Simulation summary

When NbCoSn (F-43m) (at 600 K) is calculated with r²SCAN, the median free path (heat carriers) is 27 nm, the median speed (heat carriers) is 3.0 km/s and the median lifetime (heat carriers) is 6.8 ps. When Pt2IrO6 (C2/m) (at 600 K) is calculated with r2SCAN+rVV10, the median free path (heat carriers) is 58 nm, the median speed (heat carriers) is 3.9 km/s and the median lifetime (heat carriers) is 14 ps. When CoSc2O4 (Fd-3m) (at 300 K) is calculated with r2SCAN+U, the median free path (heat carriers) is 120 nm, the median speed (heat carriers) is 3.9 km/s and the median lifetime (heat carriers) is 27 ps. We ran r²SCAN on Pt6Si5 (P2_1/m, monoclinic) (for T = 600 K) and found that its median free path (heat carriers) is 14 nm, its median speed (heat carriers) is 2.1 km/s and its median lifetime (heat carriers) is 6.0 ps. We ran r2SCAN+rVV10 on Si2Te3 (P-31m) (at 600 K) and found that its median free path (heat carriers) is 22 nm, its median speed (heat carriers) is 2.0 km/s and its median lifetime (heat carriers) is 9.1 ps. When Mg2GaO5B (Pbam, orthorhombic) (for T = 600 K) is calculated with r²SCAN, the median free path (heat carriers) is 12 nm, the median speed (heat carriers) is 4.2 km/s and the median lifetime (heat carriers) is 2.7 ps. When Co2NiSiO4 (Cm, monoclinic) (for T = 600 K) is calculated with r2SCAN+U, the median free path (heat carriers) is 14 nm, the median speed (heat carriers) is 2.9 km/s and the median lifetime (heat carriers) is 4.2 ps. We ran r2SCAN+rVV10 on SrBa2Te3 (P-3m1, trigonal) (for T = 600 K) and found that its median free path (heat carriers) is 14 nm, its median speed (heat carriers) is 1.7 km/s and its median lifetime (heat carriers) is 7.2 ps. When PaLa2Cs2Se6 (C2/m, monoclinic) (for T = 300 K) is calculated with r2SCAN+rVV10, the median free path (heat carriers) is 14 nm, the median speed (heat carriers) is 1.5 km/s and the median lifetime (heat carriers) is 10 ps. When VSrSi2O6 (C2/c, monoclinic) (for T = 300 K) is calculated with r2SCAN+U, the median free path (heat carriers) is 24 nm, the median speed (heat carriers) is 3.3 km/s and the median lifetime (heat carriers) is 7.1 ps. We ran r²SCAN on Ca3Ga2N4 (C2/c) (at 300 K) and found that its median free path (heat carriers) is 41 nm, its median speed (heat carriers) is 4.1 km/s and its median lifetime (heat carriers) is 8.4 ps. We ran r2SCAN+rVV10 on Cu2Mg2Ba3Sb4 (P-3m1, trigonal) (for T = 300 K) and found that its median free path (heat carriers) is 22 nm, its median speed (heat carriers) is 1.9 km/s and its median lifetime (heat carriers) is 12 ps. When AlMnO3 (P-1, triclinic) (for T = 300 K) is calculated with r2SCAN+U, the median free path (heat carriers) is 55 nm, the median speed (heat carriers) is 4.8 km/s and the median lifetime (heat carriers) is 9.7 ps. We ran r2SCAN+rVV10 on Ba3ThSe7 (Imm2) (at 300 K) and found that its median free path (heat carriers) is 23 nm, its median speed (heat carriers) is 1.6 km/s and its median lifetime (heat carriers) is 11 ps. We ran r²SCAN on La2B4O9 (P-1, triclinic) (for T = 600 K) and found that its median free path (heat carriers) is 26 nm, its median speed (heat carriers) is 3.6 km/s and its median lifetime (heat carriers) is 6.0 ps. We ran r²SCAN on GaZn2AgO4 (I-42m, tetragonal) (for T = 300 K) and found that its median free path (heat carriers) is 8.9 nm, its median speed (heat carriers) is 1.9 km/s and its median lifetime (heat carriers) is 4.1 ps.